Calculated properties

Compound & Space group & Method & Result \\
\hline
Au2ZnGeS4 & I-42m & WC & conventional cell volume (Z = 2) 340.0 Å³; volume per atom 21.25 Å³ \\
Zn7S3Te4 & Imm2 & MACE-MPA-0 (machine-learned potential) & unit cell volume (Z = 2) 713.7 Å³; volume per atom 25.49 Å³ \\